WTeO6 in Pmma, no. 51 was studied in PBEsol, where its cell volume equals 217.6 Å³ and its number of atoms in the cell equals 16.

Within r²SCAN, Rh3CaSiGe in P-6m2, no. 187 is found to have a cell volume V (Z = 1) of 99.40 Å³.

Al2B3N4Sb in Imm2, no. 44 was studied in r²SCAN, where its unit cell volume equals 214.8 Å³, its number of formula units Z equals 2 and its volume per atom equals 10.74 Å³.

Cd3PSb in Pmm2, no. 25 was studied in PET-MAD-S 1.6 (machine-learned potential), where its unit-cell volume (Z = 1) equals 134.6 Å³.

Ag2Ni in I4/mmm, no. 139 was studied in AM05, where its conventional cell volume equals 86.71 Å³, its number of formula units Z equals 2 and its volume per atom equals 14.45 Å³.

Within LDA, CoPd2Zn in P4mm is found to have a unit cell volume (Z = 1) of 50.87 Å³.

Within r²SCAN+rVV10, Ga3Fe in P4_2/mnm, no. 136 is found to have a unit cell volume (16 atoms) of 245.9 Å³.

TiMo2Se6 in C2/m, no. 12 was studied in rev-vdW-DF2, where its cell volume V (18 atoms) equals 388.1 Å³.

Within HISS, Nb2W in P-3m1 is found to have a unit cell volume (Z = 1) of 50.88 Å³ and a volume per atom of 16.96 Å³.

Within r²SCAN+rVV10, Pt5CaSr3Ba in Cmcm, no. 63 is found to have a unit-cell volume of 1034 Å³ and a number of formula units Z of 4.

Al3Ga2InAs4P2 in P1, no. 1 was studied in MACE-MPA-0+D3(BJ) (machine-learned potential), where its conventional cell volume (12 atoms) equals 272.8 Å³.

Ta2Al5Co in Cmmm was studied in r²SCAN (remark: not the ground state), where its unit-cell volume equals 245.4 Å³, its number of atoms in the cell equals 16 and its volume per atom equals 15.34 Å³.

Pb3CaSe4 in Cmmm, no. 65 was studied in r²SCAN+rVV10, where its volume of the conventional unit cell equals 452.8 Å³ and its number of atoms in the cell equals 16.

CdRh2Se4 in Fd-3m was studied in r²SCAN+rVV10, where its unit cell volume (56 atoms) equals 1209 Å³.

Within r²SCAN, Ni2TiIn in Fm-3m is found to have a conventional cell volume of 223.2 Å³ and a number of formula units Z of 4.

NbScO4 in I4_1/a, no. 88 was studied in HSE06, where its volume of the unit cell (24 atoms) equals 261.5 Å³.

Within r²SCAN+rVV10, SnPtS2 in Pc, no. 7 is found to have a conventional cell volume of 509.8 Å³ and a number of atoms in the cell of 24.

V6BaO16 in P-1, no. 2 was studied in r²SCAN+U, where its unit cell volume equals 674.8 Å³ and its number of atoms in the cell equals 46.

Within r²SCAN, Au2In3Ag in R3m is found to have a unit cell volume (hexagonal axes, 18 atoms) of 411.0 Å³.

La3SbO7 in Cmcm, no. 63 was studied in r²SCAN, where its unit cell volume (Z = 4) equals 661.3 Å³.

Na2TiSe3 in C2/m was studied in r²SCAN+rVV10, where its conventional cell volume (24 atoms) equals 529.2 Å³.

Within r²SCAN+rVV10, Ta3SI7 in P6_3mc, no. 186 is found to have a unit-cell volume of 671.4 Å³ and a number of atoms in the cell of 22.

MgBaAsBr in P4/nmm, no. 129 was studied in LDA, where its unit-cell volume (8 atoms) equals 218.6 Å³.

Ir3LaSi2 in P6/mmm, no. 191 was studied in LDA, where its conventional cell volume equals 97.60 Å³ and its number of formula units Z equals 1.